{"compound": "VCs3OF5", "space_group": "I4mm, no. 107", "method": "r2SCAN+U", "vanadium electric field gradient (Vzz) [×10²¹ V/m²]": 0.92, "vanadium electric field gradient (EFG) asymmetry parameter": 0.00, "unsigned quadrupole coupling constant (QCC) of V [MHz]": 1.15, "max. NQR freq. (V) [MHz]": 0.247, "oxygen electric field gradient (Vzz) [×10²¹ V/m²]": -2.58, "oxygen electric field gradient (EFG) asymmetry parameter": 0.00}
{"compound": "GaNi7Sb2As2", "space_group": "I4/mmm, no. 139", "method": "r²SCAN", "DOS at the Fermi level (SOC included) [per eV per atom]": 0.34}
{"compound": "Ba4SeTe3", "space_group": "Pmmm, no. 47", "system": "(001) plane strained biaxially by -0.8%", "method": "r²SCAN", "longest center-to-vertex distance in the Te coordination polyhedron [Å]": 3.568, "out-of-plane strain normal to (001) [%]": 0.588}
{"compound": "Ta3B", "space_group": "P4/mbm, no. 127", "method": "r²SCAN", "mass density [g/cc]": 15.58, "energy relative to competing phases [meV per atom]": 101, "crystal binding energy relative to isolated atoms [eV atom⁻¹]": 7.88, "DOS at the Fermi level [per eV per atom]": 0.66}
{"compound": "Pb3NiTm5", "space_group": "P63/mcm, no. 193", "method": "r²SCAN", "bare conduction-electron plasma energy Ep [eV]": 2.45, "lowest principal unscreened plasma frequency [eV]": 1.92, "lowest-energy plasmon [eV]": 13.19, "solar-weighted absorptance of an optically thick sample [%]": 47, "visible light transmittance of a 10 nm film [%]": 28, "spectral width of the indefinite-permittivity range [eV]": 0.00}
{"compound": "Sn2BiAgTe4", "space_group": "P2/m, no. 10", "method": "r2SCAN+rVV10", "ħω_p [eV]": 1.94, "root-mean-square Fermi velocity [×10⁵ m/s]": 5.71, "ρλ [×10⁻¹⁶ Ω m²]": 80.4, "smallest principal plasma frequency [eV]": 1.39, "largest principal plasma frequency [eV]": 2.30, "figure of merit ρλ along the optimal transport axis [×10⁻¹⁶ Ω m²]": 62.8}
{"compound": "Pb (100) [Fm-3m] on top of BaSiF6 (10-10) [R-3m]", "method": "r2SCAN+rVV10", "d_min (film–substrate) [Å]": 3.07, "interface dipole [eV]": 0.02}
{"compound": "Zr5Ge2As2", "space_group": "Cmce, no. 64", "method": "r²SCAN", "average interband ε₂ between 800 and 2500 nm": 38}
{"compound": "Np2K5F12", "space_group": "C2/m, no. 12", "method": "r²SCAN", "volume per atom [Å³ per atom]": 18.8}
{"compound": "Cu2InCrO4", "space_group": "P-3m1", "method": "r2SCAN+SOC", "μ₀M_spin [T]": 0.36}
{"compound": "Co3CaC", "space_group": "Pm-3m, no. 221", "method": "r²SCAN", "volume per atom [Å³ per atom]": 12.0}
{"compound": "SrTiP2O8", "space_group": "C2/c, no. 15", "system": "600 K", "method": "r²SCAN", "heat-carrier mean free path (median) [nm]": 3.8, "median group velocity of heat-carrying phonons [km/s]": 2.8, "median heat-carrier lifetime [ps]": 1.5}
{"compound": "Mn", "space_group": "R-3m, no. 166", "method": "MEAM (force field)", "remark": "without LO-TO splitting", "highest phonon wavenumber at q = 0 (without LO–TO splitting) [cm^-1]": 212}
{"compound": "BeZnTe2", "space_group": "Pmn21, no. 31", "system": "substitutional F on the Te site, site 2a: 0 0.39 0.27", "method": "HSE", "(+1/-1) CTL above the VBM [eV]": 1.36, "(+1/-1) CTL below the CBM [eV]": 1.26}
{"compound": "BeGdRbF6", "space_group": "P21/m, no. 11", "method": "r²SCAN", "NN Be–F separation [Å]": 1.53, "NN Gd–F separation [Å]": 2.30, "NN Rb–F separation [Å]": 2.84}
{"compound": "Ga5RhLa2", "space_group": "Cmcm, no. 63", "method": "r²SCAN", "mean Bader basin volume V_Bader of La [Å³]": 22.2, "mean Bader basin volume V_Bader of Rh [Å³]": 25.5, "mean Bader basin volume V_Bader of Ga [Å³]": 19.5}
{"compound": "MoMgF6", "space_group": "C2/m, no. 12", "method": "HSE", "size of the largest magnetic moment inside any molybdenum atomic sphere [μB]": 1.10}
{"compound": "MoP (10-10) [P-6m2] on top of FeF2 (001) [P42/mnm]", "method": "r2SCAN+rVV10", "remark": "this method failed a lab check: work of separation", "work of separation W_sep [J/m²]": 1.52}
{"compound": "W4MoGe5Si5", "space_group": "P1", "system": "As substituting for Ge (next to 2 Ge, 3 Si and 5 W), 1 in 10", "method": "r²SCAN", "density of states N(E) averaged over approximately EF ± 0.4 eV [states/eV per atom]": 0.166}
{"compound": "VNb6Tl2Cl18", "space_group": "R-3, no. 148", "method": "r2SCAN+U", "one-dimensional rms displacement of Tl atoms at 0 K [Å]": 0.055, "one-dimensional rms displacement of Nb atoms at 0 K [Å]": 0.035, "one-dimensional rms displacement of V atoms at 0 K [Å]": 0.047, "one-dimensional rms displacement of Cl atoms at 0 K [Å]": 0.055}
{"compound": "GeAs2Se4", "space_group": "R-3m", "system": "electrons", "method": "r2SCAN+SOC", "remark": "The undoped crystal's own electrons and holes change the coefficient by 10 μV/K or more up to 10¹⁸ per cm³ at 600 K and up to 10¹⁹ at 900 K, and the second set's often at heavier doping and lower temperature too. Those values hang on the gap, and on giving electrons and holes the same relaxation time. r2SCAN usually makes a gap too narrow. HSE06 gives these bands a gap of 0.75 eV", "largest ratio of power factor to scattering time at 300 K with a thermopower of at least 100 μV/K in magnitude [×10¹⁰ W/(m K² s)]": 11}
{"compound": "Al6TaTi5", "space_group": "Cmmm, no. 65", "system": "substitutional vanadium on the Ti site (next to 8 Al, 1 Ta and 3 Ti), 1 in every 15 substituted", "method": "HSE", "density of states N(E) averaged over approximately EF ± 0.4 eV [states/eV per atom]": 0.494}
{"compound": "Ga7N3SbAs3", "space_group": "R3", "method": "GGA-PBEsol", "ΔHf [eV atom⁻¹]": -0.18}
{"compound": "WZr", "space_group": "Fd-3m, no. 227", "method": "r²SCAN", "mass density [g/cc]": 12.40, "energy relative to competing phases [meV per atom]": 283, "crystal binding energy relative to isolated atoms [eV atom⁻¹]": 6.65, "DOS at the Fermi level [per eV per atom]": 1.02}
{"compound": "TiN (100) [Fm-3m] on top of RuP2 (101) [Pnnm]", "method": "r2SCAN+rVV10", "d_min (film–substrate) [Å]": 2.10, "interface dipole [eV]": -1.75}
{"compound": "NH4MnAs3S6", "space_group": "R3", "method": "r²SCAN", "bulk modulus K [GPa]": 22}
{"compound": "MnCuKBr5", "space_group": "C2/c, no. 15", "method": "r2SCAN+U+rVV10", "Cu-3d N(EF) per eV per Cu atom": 0.24, "Mn-3d N(EF) per eV per Mn atom": 0.037, "Br-4p N(EF) per eV per Br atom": 0.065}
{"compound": "Co7V", "space_group": "P-6m2, no. 187", "method": "r²SCAN", "CIELAB lightness L*": 85, "CIELAB a*": 0.00, "b* value": -3, "C* value in CIELAB color space": 3}
{"compound": "GaInCaF6", "space_group": "P312, no. 149", "method": "r²SCAN", "Kurtz–Perry effective second-harmonic generation coefficient dKP [pm/V]": 0.16, "maximum SHG coefficient d for parallel pump and harmonic polarizations [pm/V]": 0.23, "Miller's rule coefficient Δ [pm/V]": 0.055}
{"compound": "GeSbTe3", "space_group": "P21/m, no. 11", "method": "r2SCAN+rVV10", "stiffness coefficient c11 [GPa]": 59.1, "stiffness coefficient c12 [GPa]": 36.5, "stiffness coefficient c13 [GPa]": 19.8, "stiffness coefficient c22 [GPa]": 61.3, "stiffness coefficient c23 [GPa]": 21.2, "stiffness coefficient c33 [GPa]": 38.9}
{"compound": "1L-LaOCl/1L-SnS2", "method": "r2SCAN+rVV10", "interlayer binding energy [meV/Å^2]": 11.1, "interlayer distance [Å]": 3.36, "interface dipole [eV]": -0.0368}
{"compound": "C4H24F12N12Zr2", "space_group": "P-1, no. 2", "method": "GGA-PBEsol", "volume per atom [Å³ per atom]": 11.0}